Computed values

With r²SCAN, we obtain for AgCaIrY in P4mm an absorption of a small sphere in water (400 to 700 nm) of 30 μm²/μm³ and an absorption of a small sphere in water (700 to 1350 nm) of 6.1 μm²/μm³.
Calculations on a film of tetragonal CaO₂(001) on rhombohedral MgCO₃(10-14) with r2SCAN+rVV10 yield a work of separation of 0.47 J/m², a shortest distance across of 2.09 Å and an interface dipole of -0.43 eV.
Calculations on high-temperature clinopyroxene CrLiO₆Si₂ with r2SCAN+SOC yield a magnetic anisotropy constant of 0.022 MJ/m³ and a magnetic anisotropy energy of 0.014 meV per magnetic atom.
Calculations on Sr2CaPd2Pt7 in R-3m with r²SCAN yield a shear modulus of 59.5 GPa, a Young's modulus of 157 GPa, a Poisson ratio of 0.32, a density of 13.1 g/cm³, a hydrostatic bulk modulus of 146 GPa and a universal anisotropy index of 0.19.
With r²SCAN, we obtain for a random mixed crystal of Pt₀.₇₄₆Pd₀.₂₅₄ in Fm-3m an energy of formation of -0.02 eV per atom.
With r²SCAN, we obtain for CoIn₄Sr in Pmma a quadrupole coupling size (Co) of 12.2 MHz and a highest NQR line (Co) of 2.58 MHz.
With r²SCAN, we obtain for BaLi₂Te₂ in P-3m1 a shear modulus of 18 GPa and a Young's modulus of 44 GPa.
With r²SCAN, we obtain for Ag₄Ba₂Ga₃In in P-4m2 a plasma frequency of 4.21 eV, a rms Fermi velocity of 5.10 ×10⁵ m/s, a resistivity times mean free path of 16.0 ×10⁻¹⁶ Ω m², a lowest plasma frequency of 3.09 eV, a highest plasma frequency of 4.66 eV and a resistivity times mean free path along best axis of 12.7 ×10⁻¹⁶ Ω m².
With PET-MAD-S 1.6 (machine-learned potential), we obtain for Br₆Rb₃Y in R-3 a lowest optical phonon at the zone centre (negative if imaginary) of 33.02 cm⁻¹.
Calculations on the (100) surface plane of Ba₂CuO₆U in I4/m (11.4 Å slab) with HSE06 yield a largest spin moment on one atom of 0.743 μB.
Calculations on Ni in R-3m with r²SCAN yield a states at the Fermi level per eV per atom of its element (Ni 3d) of 0.80.
With r2SCAN+SOC, we obtain for mobile electrons in BaBi₂F₁₂ in P-1 a Seebeck coefficient at 300 K (doping 1e+18 per cm³) of -488 μV/K, a Seebeck coefficient at 300 K (doping 1e+19 per cm³) of -293 μV/K, a Seebeck coefficient at 300 K (doping 1e+20 per cm³) of -121 μV/K and a Seebeck coefficient at 300 K (doping 1e+21 per cm³) of -25 μV/K.